DFT results

According to DFT (r2SCAN), tetragonal Sr2CeNb2N6 (space group I4/mmm, tetragonal) has a total spin moment of 0.00 μB per formula unit.
According to DFT (r2SCAN), orthorhombic Na2ScNiF7 (space group Imma, orthorhombic) has a total spin moment of 0.00 μB per formula unit.
At the DFT (r2SCAN) level, monoclinic Sr3V4O9 (space group C2, monoclinic) (remark: another spin order may be lower) shows a total spin moment of 8.0 μB per formula unit.
According to SCAN+rVV10, trigonal Ta2CrS6 (space group P-31m, trigonal) has a total spin moment of 2.00 μB per formula unit.
At the PBEsol+U level, rhombohedral AuCrS2 (space group R-3m, rhombohedral) shows a total spin moment of 0.00 μB per formula unit.
According to optB88-vdW, cubic La3Se4 (space group I-43d, cubic) has a total spin moment of 0.00 μB per formula unit.
According to optB86b-vdW, orthorhombic PbHgF4 (space group Fddd, orthorhombic) has a total spin moment of 0.00 μB per formula unit.
According to DFT (r2SCAN), tetragonal FeCu (space group P4/mmm, tetragonal) has a total spin moment of 2.9 μB per formula unit.
At the r2SCAN+rVV10 level, trigonal SrMnTeO6 (space group P312, trigonal) (remark: other calculations of this phase find no net moment) shows a total spin moment of 3.00 μB per formula unit.
According to DFT (PBEsol), orthorhombic WCrPt6 (space group Pmm2, orthorhombic) has a total spin moment of 0.00 μB per formula unit.
According to DFT (r2SCAN), orthorhombic In2Ga3N5 (space group Cmc2_1, orthorhombic) has a total spin moment of 0.00 μB per formula unit.
At the r2SCAN+rVV10 level, cubic Rb2AuIrBr6 (space group Fm-3m, cubic) shows a total spin moment of 0.00 μB per formula unit.
At the hybrid DFT (HSE06) level, cubic Gd3GaO (space group Pm-3m, cubic) (remark: other calculations of this phase find no net moment) shows a total spin moment of 22.28 μB per formula unit.
At the DFT (r2SCAN) level, monoclinic VSbO4 (space group Cc, monoclinic) shows a total spin moment of 0.00 μB per formula unit.
According to DFT (PBEsol), tetragonal NiRh3 (space group I4/mmm, tetragonal) (remark: the magnetic order is undecided) has a total spin moment of 0.74 μB per formula unit.
At the DFT (r2SCAN) level, hexagonal ZrFeSi (space group P-62m, hexagonal) (remark: the magnetic order is undecided) shows a total spin moment of 0.5 μB per formula unit.